| crystal | system | functional | remark | result |
|---|---|---|---|---|
| amorphous HfSiO4 | Ce on Si's site | DFT-HSE06 | this method missed its lab check; a learned potential made the glass; only 3 of 6 sites gave a value | 1σ site-to-site variation in the vertical trap level above EV, charge state change +1 to 0 0.08 eV |
| a-Zn₂₀Sn₂₀O₆₀ (at.%) | Cl interstitial defect | DFT-HSE06 | this method missed its lab check; a learned potential made the glass; often inside a band | 1σ site-to-site variation in the vertical trap level above EV, charge state change 0 to -1 0.19 eV |